Computed values

Ac₃TlO₃ (space group C2/m) / r2SCAN+rVV10 / average Bader charge of Tl: -1.52 e / average Bader charge of Ac: 2.00 e / average Bader charge of O: -1.49 e
TiAg₂K₂Te₄ (space group C222) / r2SCAN+rVV10 / average Bader charge of K: 0.82 e / average Bader charge of Ag: 0.03 e / average Bader charge of Ti: 1.47 e / average Bader charge of Te: -0.80 e
NiP₃O₉ (space group P2₁2₁2₁) / r2SCAN+U / average Bader charge of Ni: 1.66 e / average Bader charge of P: 3.88 e / average Bader charge of O: -1.48 e
C₂₁H₁₅BrO (space group Cc) / r2SCAN+rVV10 / average Bader charge of C: 0.01 e / average Bader charge of H: 0.07 e / average Bader charge of O: -1.19 e / average Bader charge of Br: -0.09 e
niobium germanium carbide MAX phase / r²SCAN / average Bader charge of Nb: 1.39 e / average Bader charge of Ge: -0.92 e / average Bader charge of C: -1.86 e
Zn₉Ag₂Zr (space group R-3m) / r²SCAN / average Bader charge of Zr: 1.43 e / average Bader charge of Ag: -0.15 e / average Bader charge of Zn: -0.13 e
C₈H₈N₂Se (space group P2₁/c) / r2SCAN+rVV10 / average Bader charge of C: 0.23 e / average Bader charge of H: 0.12 e / average Bader charge of N: -1.33 e / average Bader charge of Se: -0.19 e
Zn₂CuNi (space group P4/mmm) / r²SCAN / average Bader charge of Ni: -0.25 e / average Bader charge of Cu: -0.14 e / average Bader charge of Zn: 0.19 e
FeTi₄ (space group I4/mmm) / r²SCAN / average Bader charge of Ti: 0.39 e / average Bader charge of Fe: -1.57 e
ZrScY₂P₄ (space group P2/m) / r²SCAN / average Bader charge of Y: 1.80 e / average Bader charge of Sc: 1.71 e / average Bader charge of Zr: 1.87 e / average Bader charge of P: -1.80 e
WTaCoO₆ (space group P4₂nm) / r2SCAN+U / average Bader charge of Co: 1.46 e / average Bader charge of Ta: 3.05 e / average Bader charge of W: 2.92 e / average Bader charge of O: -1.24 e
ZrCuAl (space group Imm2) / r²SCAN / average Bader charge of Zr: 1.38 e / average Bader charge of Cu: -1.81 e / average Bader charge of Al: 0.43 e
NbY₂La₃N₆ (space group C2/m) / r²SCAN / average Bader charge of La: 1.60 e / average Bader charge of Y: 1.93 e / average Bader charge of Nb: 2.26 e / average Bader charge of N: -1.82 e
Sn₂FeZr₃Hf₃ (space group P-62m) / r²SCAN / average Bader charge of Hf: 0.86 e / average Bader charge of Zr: 1.06 e / average Bader charge of Fe: -2.28 e / average Bader charge of Sn: -1.74 e
HgRbSiTe₃ (space group C2/m) / r2SCAN+rVV10 / average Bader charge of Rb: 0.81 e / average Bader charge of Hg: 0.13 e / average Bader charge of Si: 0.74 e / average Bader charge of Te: -0.56 e
C17H17NO2S (space group P21) / r2SCAN+rVV10 / average Bader charge of C: 0.11 e / average Bader charge of H: 0.11 e / average Bader charge of O: -1.22 e / average Bader charge of N: -1.34 e / average Bader charge of S: 0.03 e
ZnPt(NH3)4(C2O4)2·4H2O (space group Immm) / r2SCAN+rVV10 / average Bader charge of N: -1.11 e / average Bader charge of H: 0.53 e / average Bader charge of Zn: 1.44 e / average Bader charge of Pt: 0.71 e / average Bader charge of C: 1.74 e / average Bader charge of O: -1.28 e
CdC₇H₂O₆·3H₂O (space group P1) / r²SCAN / average Bader charge of Cd: 1.45 e / average Bader charge of H: 0.51 e / average Bader charge of C: 0.80 e / average Bader charge of O: -1.24 e
Pt₂NiNb (space group Pmmn) / r²SCAN / average Bader charge of Nb: 1.62 e / average Bader charge of Ni: 0.00 e / average Bader charge of Pt: -0.81 e
Cr₆CN₃ (space group R3) / r²SCAN / average Bader charge of Cr: 1.08 e / average Bader charge of C: -1.63 e / average Bader charge of N: -1.61 e
SrScPO (space group Pmc21) / r²SCAN / average Bader charge of Sr: 1.52 e / average Bader charge of Sc: 1.83 e / average Bader charge of P: -1.91 e / average Bader charge of O: -1.44 e
In₇S₁₀ (space group R32) / r2SCAN+rVV10 / average Bader charge of In: 1.27 e / average Bader charge of S: -0.89 e
Cu₄Ni₃Y₂ (space group Fmmm) / r²SCAN / average Bader charge of Y: 1.62 e / average Bader charge of Ni: -0.48 e / average Bader charge of Cu: -0.45 e
ScB12H12 (space group C2/c) / r²SCAN / average Bader charge of Sc: 1.59 e / average Bader charge of B: 0.49 e / average Bader charge of H: -0.63 e